Computed values

Calculations on MnP-type NiSi (space group Pnma) with DFT-HSE06 yield a unit cell volume of 94.48 Å³ and a number of formula units Z of 4. With PET-OMAD-S (machine-learned potential), we obtain for intermetallic Zn2Al3 (space group P-3m1, no. 164) a unit cell volume (5 atoms) of 77.91 Å³ and a volume per atom of 15.58 Å³.